DFT results

Formula	Space group	Case	Theory	Remark	Result
monoclinic Li2Ba2US5	C2/m, No. 12	at 600 K	DFT-r2SCAN	-	percentage ratio of third-order to harmonic forces under classical thermal sampling 28; percent of heat-carrying phonon scattering due to four-phonon processes 11; percentage contribution of tunneling to thermal conductivity 12
Zr3ZnN	Pm-3m	on the lattice of Ti3ZnN	DFT-r2SCAN	-	density of states N(E) averaged over approximately E_F ± 0.2 eV 0.383 states/eV per atom; polarization-averaged intraband plasma energy 4.268 eV; direction-averaged ρλ 14.58 10⁻¹⁶ Ω m²
Sr2UCu2S5	C2/m	+3% uniaxial strain along [001]	MVS	-	net magnetic moment μ 0.20 μB/atom
trigonal IrPt2Al2	P-3m1, No. 164	-	DFT-r2SCAN	-	wavenumber of the lowest-lying optical phonon at the Brillouin zone centre (negative if imaginary) 121.6 1/cm
tetragonal YMg4Pt2	P42/mnm, No. 136	-	DFT-r2SCAN	-	mean atomic volume 20.1 Å³ per atom
monoclinic W2N3	Cm, No. 8	-	DFT-r2SCAN	-	density 12.52 g cm⁻³; decomposition energy ΔE_d (compound minus competing phases) -112 meV per atom; cohesive energy per atom 6.62 eV atom⁻¹; electronic density of states at the Fermi level N(E_F) 0.02 per eV per atom
rhombohedral RbDyS2	R-3m, No. 166	N_S	r²SCAN+rVV10 with HSE06 band edges	4f levels left out	ε(0/-1) − E_v 0.83 eV; E_c − ε(0/-1) 2.37 eV
cubic Nb3Mn	Fm-3m, No. 225	-	DFT-r2SCAN	-	computed energy band gap 0.00 eV
orthorhombic Rb2InSnBr5	Cmc21, No. 36	-	r²SCAN+rVV10	-	DOS-weighted average of E − E_VBM over occupied Sn 5s states -5.68 eV; Sn 5p PDOS per atom integrated over occupied states 1.5; Br 4p PDOS per atom integrated over occupied states 5.5; DOS-weighted average of E − E_VBM over occupied Br 4p states -2.96 eV
hexagonal Ba3(BO3)(PO4)	P63mc, No. 186	mobile holes (h⁺)	r²SCAN with spin–orbit coupling	-	thermopower S with 1e+18 carriers/cm³ at 600 K 689 μV K⁻¹; thermopower S with 1e+19 carriers/cm³ at 600 K 491 μV K⁻¹; thermopower S with 1e+20 carriers/cm³ at 600 K 292 μV K⁻¹; thermopower S with 1e+21 carriers/cm³ at 600 K 101 μV K⁻¹
double perovskite MgLa2GeO6	-	-2% biaxial strain in the (0001) plane	HSE06+BSE	doubtful	binding energy E_bind of the lowest momentum-direct exciton 0.553 eV; lowest optically allowed excitonic transition energy 5.649 eV; n(589 nm) with excitonic effects 2.136
trigonal Cu3AmS3	P-31m, No. 162	-	DFT-HSE06	-	computed energy band gap 0.41 eV
BaCaLa2Se4	P2/m	-	r²SCAN+rVV10	-	Re ε_r at 633 nm wavelength 1.3; dielectric loss factor ε″ at 633 nm wavelength 2.1
hexagonal RbIn2TlSe4	P-6m2, No. 187	-	DSH+SOC	-	computed E_g (direct) 1.816 eV
monoclinic Au5Ge2Te7	C2, No. 5	-	r²SCAN+rVV10	-	DOS at E_F with SOC 0.28 per eV per atom
Sr3Ir4Ge4	I-43m	-	DFT-r2SCAN	-	DOS at E_F with SOC 0.59 per eV per atom